[r²SCAN] C3Lu2N6 (C2/m), on the lattice of Y2C3N6: calculated Eg (direct) = 3.040 eV
[r²SCAN] Nb5W (C2/m), on the lattice of WMo5: lowest zone-centre optic mode frequency (negative when imaginary) = 151.4 1/cm